| Crystal | Symmetry | Functional | Reflectance at a wavelength of 450 nm [%] | Reflectance at a wavelength of 550 nm [%] | Reflectance at a wavelength of 633 nm [%] | Reflectance at a wavelength of 650 nm [%] |
|---|---|---|---|---|---|---|
| Pd8Au2Sn | C2/m | DFT (r2SCAN) | 57 | 61 | 64 | 65 |